First-principles data

Rh5Ga2As (Pbam, no. 55) | DFT-r2SCAN | E_form -0.5 eV/atom
TaRuCo (P63/mmc) | DFT-PBEsol | E_form -0.3 eV/atom
BiNiO3 (R3m, no. 160) | DFT-PBEsol (remark: doubtful) | E_form -1.0 eV/atom
Y2Ru2Ir3B4 (Fmmm) | DFT-r2SCAN | E_form -0.8 eV/atom
YFe2Al9 (I41/amd, no. 141) | DFT-r2SCAN | E_form -0.3 eV/atom
Mn2Pt9Au (P4/mmm) | DFT-r2SCAN | E_form -0.3 eV/atom
Cs3RuBr7 (P4/mbm) | r2SCAN+rVV10 | E_form -1.3 eV/atom
La32Co2Ni22Rh8C (Fmm2, no. 42), no spin | DFT-r2SCAN | E_form -0.4 eV/atom